{"compound": "CoNi", "space_group": "R-3m", "method": "DFT (r2SCAN)", "percentage of the positive CTE contribution offset by negative-Grüneisen modes at 300 K (r2SCAN) [%]": 0.00, "r2SCAN full-QHA average linear CTE at 300 K [ppm/°C]": 13.0, "thermal mismatch stress per kelvin on silicon (r2SCAN thermal expansion) [MPa/K]": 3.59}
{"compound": "orthorhombic CaB2C14", "space_group": "#65", "method": "DFT (r2SCAN)", "percentage of the positive CTE contribution offset by negative-Grüneisen modes at 300 K (r2SCAN) [%]": 11, "r2SCAN full-QHA average linear CTE at 300 K [ppm/°C]": 4.5}
{"compound": "monoclinic Ba3Al10TiO20", "space_group": "#12", "method": "DFT (r2SCAN)", "percentage of the positive CTE contribution offset by negative-Grüneisen modes at 300 K (r2SCAN) [%]": 4, "r2SCAN full-QHA average linear CTE at 300 K [ppm/°C]": 5.7, "isochoric thermal pressure coefficient γV over the range 300 to 1000 K from r²SCAN [MPa/K]": 2.75}